Cu3Pt12Mn in #123 was studied in DFT (r2SCAN), where its theoretical band gap with spin-orbit coupling equals 0.00 eV.

Within DFT (r2SCAN), WCr3 in P4/mmm is found to have a theoretical band gap with spin-orbit coupling of 0.00 eV.